crystal & symmetry & theory & result \\
\hline
ordered CaZr0.5Ti0.5O3 & P21/m & r²SCAN & volume of the unit cell (20 atoms) 240.8 Å³ \\
K2CuCl & Cmcm & LDA & cell volume V 468.3 Å³; number of atoms in the cell 16 \\